Task: estimate the r²SCAN result for SrAu4In2 in I4/mmm.
Answer: conventional cell volume (14 atoms) 301.1 Å³

Task: estimate the r²SCAN result for Si5C3 in P-43m.
Answer: conventional cell volume (Z = 1) 100.2 Å³

Task: estimate the r²SCAN result for RbBH4 in P42/nmc.
Answer: conventional cell volume (12 atoms) 165.7 Å³ and volume per atom 13.81 Å³

Q: What does r²SCAN give for La2Ni9Al in Cmmm?
A: The conventional cell volume is 343.0 Å³ and the number of formula units Z is 2.

Task: estimate the PBE result for AlIn5N6 in P31m.
Answer: conventional cell volume 180.2 Å³ and number of formula units Z 1

Q: What does optPBE-vdW give for YZr2 in R-3m?
A: The conventional cell volume (hexagonal axes) is 233.2 Å³, the number of formula units Z is 3 and the volume per atom is 25.91 Å³.

Task: estimate the rev-vdW-DF2 result for TlGa8Br8Cl7 in P1.
Answer: conventional cell volume (24 atoms) 731.0 Å³

Task: estimate the GFN1-xTB (tight binding) result for Sn2Si5 in R3m.
Answer: conventional cell volume (hexagonal axes, Z = 6) 1041 Å³